Computed values

## CdAlBiTe (space group R3m)
PBEsol results
unit cell volume (hexagonal axes, Z = 3): 395.3 Å³

## EuB2O3F2 (space group P31m)
r²SCAN+rVV10 results
unit cell volume: 77.52 Å³
number of atoms in the cell: 8

## ZrGe3O8 (space group Pmmm)
PET-OMat-S+D3(BJ) (machine-learned potential) results
unit-cell volume (Z = 1): 126.3 Å³

## LaSr3Si8 (space group R32)
PBE results
cell volume V (hexagonal axes, Z = 3): 838.1 Å³
volume per atom: 23.28 Å³

## KPH2 (space group Imm2)
r2SCAN results
volume of the conventional unit cell: 162.1 Å³
number of atoms in the cell: 8
volume per atom: 20.26 Å³

## ferroelectric NbLiO3
LAK results
unit cell volume (hexagonal axes): 330.5 Å³
number of formula units Z: 6

## Sc2GaTiO5 (space group Pm)
r²SCAN+U results
unit cell volume: 236.3 Å³
number of formula units Z: 2
volume per atom: 13.13 Å³

## V4O9 (space group C2/m)
r²SCAN+U results
unit-cell volume: 1403 Å³
number of atoms in the cell: 104

## In19P14Te7 (space group P31m)
r²SCAN+rVV10 results
unit cell volume (Z = 1): 1137 Å³

## Ti4Sc4SiGe3 (space group I4mm)
r2SCAN results
volume of the unit cell: 441.7 Å³
number of formula units Z: 2

## Rh3Y2Ge (space group R-3m)
optB88-vdW results
volume of the conventional unit cell (hexagonal axes, Z = 3): 321.5 Å³

## Mo2V5 (space group I4/mmm)
HSE06 results
volume of the unit cell: 190.7 Å³
number of formula units Z: 2
volume per atom: 13.62 Å³